Simulation summary

Formula  Space group  Functional  Volume of the unit cell [Å³]  Number of atoms in the cell
monoclinic ordered In0.875Ga0.125As0.5P0.5  Pm  PET-OMat-S (machine-learned potential)  436.2  16